Calculated properties

Task: estimate the DFT-PBEsol result for Mg$_{4}$SnTe$_{5}$ (magnesium tin telluride) in #71.
Answer: unit cell volume (Z = 2) 539.2 Å³

Task: estimate the r²SCAN+rVV10 result for Ta$_{2}$Si$_{3}$Te in #63.
Answer: volume of the unit cell (Z = 4) 428.6 Å³ and volume per atom 17.86 Å³